Simulation summary

| Compound | Space group | Functional | Remark | Result |
|---|---|---|---|---|
| V<sub>3</sub>Fe<sub>5</sub> | R32 | r2SCAN+rVV10 | doubtful | cell volume V (hexagonal axes) 291.0 Å³; number of atoms in the cell 24; volume per atom 12.12 Å³ |
| ZrPtCuSn | F-43m | MACE-MPA-0 (machine-learned potential) | - | conventional cell volume 284.1 Å³; number of atoms in the cell 16 |